Simulation summary

## BaPbGeO5 (C2/c, No. 15)
r2SCAN results
ρ: 6.72 g/cm3
energy above the lowest-energy combination of other phases: 4 meV/atom
cohesive energy per atom: 4.79 eV/atom